Simulation summary

Within r2SCAN, tetragonal Ti₈IrTaO₂₀ in I4̄ is found to have a net spin moment of 0.00 μ_B/atom.
hexagonal Fe₆GaGe in P6̄m2 was studied in SCAN, where its net spin moment equals 1.87 μ_B/atom.